Calculated properties

According to DFT-HSE06, AlN has a unit cell volume (Z = 2) of 41.46 Å³ and a volume per atom of 10.37 Å³.

According to DFT-PBEsol, Mn2AlC in R-3m has a unit cell volume (hexagonal axes) of 128.0 Å³ and a number of formula units Z of 3.

According to DFT-r2SCAN, Cu2MoO5 in C2/m has a unit cell volume of 426.6 Å³ and a number of formula units Z of 4.

According to MACE-MPA-0 (machine-learned potential), Hf2NiP in P21/m has a unit cell volume of 129.1 Å³ and a number of atoms in the cell of 8.

At the rVV10 level, W2O2I5Br3 in P1 shows a unit cell volume of 357.1 Å³ and a number of formula units Z of 1.

At the HSEsol level, Cs2AgTaS4 in C2 shows a unit cell volume (Z = 2) of 507.2 Å³ and a volume per atom of 31.70 Å³.

According to DFT-r2SCAN, LaYFe2Si4 in Pm has a unit cell volume of 139.3 Å³ and a number of formula units Z of 1.

According to OFR2, NpAu2Si2 in I4/mmm has a unit cell volume (Z = 2) of 182.5 Å³.

At the r2SCAN+rVV10 level, cotunnite HfO2 shows a unit cell volume of 117.8 Å³ and a number of atoms in the cell of 12.

According to DFT-HSE06, Mg2SnGeAs4 in I-4 has a unit cell volume (16 atoms) of 417.1 Å³.

At the MACE-MPA-0 (machine-learned potential) level, InGaAlSb3 in P3m1 shows a unit cell volume (6 atoms) of 190.9 Å³.

According to MACE-MPA-0 (machine-learned potential), FeNiB2 in Pmn21 has a unit cell volume of 63.29 Å³, a number of formula units Z of 2 and a volume per atom of 7.911 Å³.

According to DFT-r2SCAN, ordered Ca2Si0.5Ge0.5 in R-3m has a unit cell volume (hexagonal axes, 18 atoms) of 554.0 Å³.

According to DFT-HSE06, In2AlBN4 in R3m has a unit cell volume (hexagonal axes, 24 atoms) of 281.4 Å³.

At the DFT-r2SCAN level, CaF2-type NiSi2 shows a unit cell volume of 156.2 Å³ and a number of atoms in the cell of 12.

At the DFT-PBE level, Sc2Ni2Sn in P4/mbm shows a unit cell volume (Z = 2) of 172.3 Å³ and a volume per atom of 17.23 Å³.

According to DFT-PBEsol, Pd2GeSi in P21/m has a unit cell volume of 121.6 Å³ and a number of formula units Z of 2.

At the DFT-r2SCAN level, γ-tungsten oxide (W18O49) shows a unit cell volume (Z = 1) of 882.4 Å³ and a volume per atom of 13.17 Å³.

According to PBE+U, Rb3GdF6 in Fm-3m has a unit cell volume (Z = 4) of 940.8 Å³.

At the optB86b-vdW level, LiOH in P3112 shows a unit cell volume of 66.06 Å³, a number of atoms in the cell of 9 and a volume per atom of 7.340 Å³.

According to CHGNet 0.3.0 (machine-learned potential), CrSb2 in Pnnm (remark: not the ground state) has a unit cell volume (6 atoms) of 136.4 Å³ and a volume per atom of 22.73 Å³.

At the r2SCAN+D4 level, AgHgBr3 in Cmc21 shows a unit cell volume (Z = 4) of 596.0 Å³ and a volume per atom of 29.80 Å³.

At the DFT-PBEsol level, Ge in I4/mmm shows a unit cell volume of 193.6 Å³ and a number of atoms in the cell of 8.

According to DFT (LDA), MoS2 in P-6m2 has a unit cell volume (Z = 1) of 56.81 Å³.

At the DFT-r2SCAN level, Cd3SbBr2Cl in Pm shows a unit cell volume of 264.5 Å³, a number of formula units Z of 1 and a volume per atom of 37.78 Å³.

At the SevenNet-0 (machine-learned potential) level, ZnNiTe2 in P-3m1 shows a unit cell volume of 83.03 Å³ and a number of formula units Z of 1.

At the MS2 level, ordered GaSb0.75As0.25 in P3m1 shows a unit cell volume (8 atoms) of 216.7 Å³.

According to DFT-PBEsol, BaCaHf2O6 in I-42m has a unit cell volume of 271.2 Å³, a number of formula units Z of 2 and a volume per atom of 13.56 Å³.

At the PBE+D3 level, MgZnTe2 in Cm shows a unit cell volume of 498.8 Å³, a number of formula units Z of 4 and a volume per atom of 31.17 Å³.

According to DFT-r2SCAN, tetragonal Cu2HgI4 has a unit cell volume (14 atoms) of 467.5 Å³.

At the GFN1-xTB (tight binding) level, ordered Si0.4375Ge0.5625 in P3m1 shows a unit cell volume of 372.5 Å³ and a number of atoms in the cell of 16.

At the r2SCAN+rVV10 level, RaBe2Cl6 in P1 shows a unit cell volume (Z = 1) of 207.4 Å³ and a volume per atom of 23.04 Å³.